PBE run on NiCa₈ (P-3m1) finished: total magnetic moment per atom = 0.00 μB/atom